When As1 Br6 Mg1 Rb1 (P312) is calculated with GGA-PBEsol, the orientationally averaged electronic relative permittivity ε_r,∞ is 3.643, the mean long-wavelength refractive index is 1.909 and the extraordinary minus ordinary refractive index is -0.243.
When double perovskite bismuth iron chromium oxide (evaluated at temperature T = 300 K) is calculated with r2SCAN+U, the size of cubic forces relative to harmonic forces in per cent for classical thermal motion is 15, the % of heat-carrying phonon scattering from 4ph processes is 12 and the coherences' conductivity κ_C as a percentage of total lattice thermal conductivity is 14.
When Ag1 Pd1 S4 V2 (P-3m1) is calculated with GGA-PBEsol, the B_0 is 117 GPa.
When F on O's site in alpha-quartz SiO2 (P3221) is calculated with HSE (remark: shallow levels aren't counted), the q_max (most positive stable charge) is 1 e and the lowest stable charge state is -1 e.